Computed values

| Formula | Symmetry | Theory | Result |
|---|---|---|---|
| orthorhombic Ir₅Sc₆ | Immm | DFT (PBEsol) | unit-cell volume 383.8 Å³; number of formula units Z 2 |
| InGaAlP3 | Pmm2 | DFT (r2SCAN) | volume of the unit cell (12 atoms) 264.7 Å³ |
| trigonal AgI₆LaRb₂ | P3̄m1 | vdW-DF3-opt1 | conventional cell volume 416.5 Å³; number of formula units Z 1; volume per atom 41.65 Å³ |
| monoclinic B₄C | Cm | DFT (r2SCAN) | volume of the conventional unit cell 216.6 Å³; number of atoms in the cell 30; volume per atom 7.220 Å³ |
| Cs2Pb3F8 | C2/m | DFT (r2SCAN) | unit cell volume (26 atoms) 658.6 Å³ |
| triclinic As₄Cd₇P₁₂Si₈Sn | P1 | r2SCANh | unit cell volume 704.0 Å³; number of atoms in the cell 32 |
| cubic SrVO3 | Pm-3m | r2SCAN+rVV10 | conventional cell volume 56.20 Å³; number of formula units Z 1; volume per atom 11.24 Å³ |
| WC-type HfS | P-6m2 | MS2 | cell volume V (2 atoms) 33.78 Å³ |
| Na2OsF7 | P1 | DFT (r2SCAN) | unit cell volume 1249 Å³; number of atoms in the cell 80 |
| tetragonal Pd₂SnV | I4/mmm | DFT (r2SCAN) | conventional cell volume 129.8 Å³; number of formula units Z 2 |
| tetragonal NiSi | P4/mmm | DFT (PBEsol) | conventional cell volume 22.05 Å³; number of formula units Z 1 |
| tetragonal B₄H₁₆U | I422 | r2SCAN+rVV10 | cell volume 288.1 Å³; number of atoms in the cell 42 |
| rhombohedral AuNa₃S₂ | R32 | SG4 | cell volume V (hexagonal axes, 18 atoms) 534.0 Å³; volume per atom 29.67 Å³ |
| trigonal InPd | P3̄m1 | MACE-MPA-0 (machine-learned potential) | volume of the conventional unit cell 79.99 Å³; number of atoms in the cell 4 |
| RbNaAg2Te2 | P-3m1 | DFT (PBEsol) | unit cell volume 171.3 Å³; number of formula units Z 1 |
| Zr12In2SnBi | Fm-3 | DFT (r2SCAN) | unit cell volume 1450 Å³; number of formula units Z 4 |